Calculated properties

C₄H₁₀CaN₂O₁₀ in C2/c, hole transport by HSE06+SOC (remark: The holes are so heavy that they may hop rather than move in bands, which the calculation assumes) -> maximum PF/τ at 300 K 2.5 ×10¹⁰ W/(m K² s), maximum PF/τ at 600 K 1.6 ×10¹⁰ W/(m K² s), maximum PF/τ at 900 K 1.3 ×10¹⁰ W/(m K² s)
BaSrMgAsP in Cmc21, electrons by r2SCAN+SOC -> maximum PF/τ at 300 K 3.7 ×10¹⁰ W/(m K² s), maximum PF/τ at 600 K 13 ×10¹⁰ W/(m K² s), maximum PF/τ at 900 K 26 ×10¹⁰ W/(m K² s)
tetragonal CoMg₂H₅, hole transport by r2SCAN+SOC (remark: The undoped crystal's own electrons and holes change the coefficient by 10 μV/K or more up to 10¹⁹ per cm³ at 600 K and up to 10²⁰ at 900 K, and the second set's often at heavier doping and lower temperature too. Those values, of which some even have their sign reversed, hang on the gap, and on giving electrons and holes the same relaxation time. r2SCAN usually makes a gap too narrow. HSE06 gives these bands a gap of 1.32 eV) -> maximum PF/τ at 300 K 7.5 ×10¹⁰ W/(m K² s), maximum PF/τ at 600 K 19 ×10¹⁰ W/(m K² s), maximum PF/τ at 900 K 29 ×10¹⁰ W/(m K² s)
BaNb2V2O11 in R-3m, electrons by HSE06+SOC -> maximum PF/τ at 300 K 8.7 ×10¹⁰ W/(m K² s), maximum PF/τ at 600 K 28 ×10¹⁰ W/(m K² s), maximum PF/τ at 900 K 41 ×10¹⁰ W/(m K² s)
CsBO2 in R-3c, holes by r2SCAN+SOC (remark: The holes are so heavy that they may hop rather than move in bands, which the calculation assumes) -> maximum PF/τ at 300 K 5.3 ×10¹⁰ W/(m K² s), maximum PF/τ at 600 K 3.8 ×10¹⁰ W/(m K² s), maximum PF/τ at 900 K 2.8 ×10¹⁰ W/(m K² s)
BiAgOS in P4/nmm, electron carriers by r2SCAN+SOC (remark: The undoped crystal's own electrons and holes change the coefficient by 10 μV/K or more up to 10¹⁸ per cm³ at 900 K, and the second set's often at heavier doping and lower temperature too. Those values hang on the gap, and on giving electrons and holes the same relaxation time. r2SCAN usually makes a gap too narrow. HSE06 gives these bands a gap of 1.12 eV) -> maximum PF/τ at 300 K 2.3 ×10¹⁰ W/(m K² s), maximum PF/τ at 600 K 7.3 ×10¹⁰ W/(m K² s), maximum PF/τ at 900 K 14 ×10¹⁰ W/(m K² s)
Ca₄MgF₁₀ (calcium magnesium fluoride) in I4/m, electron carriers by HSE06+SOC -> maximum PF/τ at 300 K 3.1 ×10¹⁰ W/(m K² s), maximum PF/τ at 600 K 8.7 ×10¹⁰ W/(m K² s), maximum PF/τ at 900 K 15 ×10¹⁰ W/(m K² s)
MgBe₂P₂ (magnesium beryllium phosphide) in P3̄m1, electron carriers by HSE06+SOC -> maximum PF/τ at 900 K with a Seebeck coefficient of at least 100 μV/K in magnitude 25 ×10¹⁰ W/(m K² s)
α-HgI2 in P42/nmc, holes by HSE06+SOC -> maximum PF/τ at 300 K with a Seebeck coefficient of at least 100 μV/K in magnitude 3.0 ×10¹⁰ W/(m K² s), maximum PF/τ at 600 K with a Seebeck coefficient of at least 100 μV/K in magnitude 12 ×10¹⁰ W/(m K² s)
Al₂BiAs (aluminum bismuth arsenide) in I4̄2d, hole transport by HSE06+SOC -> maximum PF/τ at 300 K 5.5 ×10¹⁰ W/(m K² s), maximum PF/τ at 600 K 18 ×10¹⁰ W/(m K² s), maximum PF/τ at 900 K 33 ×10¹⁰ W/(m K² s)
Sr₅Ta₄O₁₅ (strontium tantalum oxide) in P3̄m1, electron carriers by HSE06+SOC -> maximum PF/τ at 300 K 6.0 ×10¹⁰ W/(m K² s), maximum PF/τ at 600 K 20 ×10¹⁰ W/(m K² s), maximum PF/τ at 900 K 35 ×10¹⁰ W/(m K² s)
AgGaS₂O₈ in C2/m, hole transport by r2SCAN+SOC (remark: The holes are so heavy that they may hop rather than move in bands, which the calculation assumes) -> maximum PF/τ at 300 K 12 ×10¹⁰ W/(m K² s), maximum PF/τ at 600 K 10 ×10¹⁰ W/(m K² s), maximum PF/τ at 900 K 9.1 ×10¹⁰ W/(m K² s)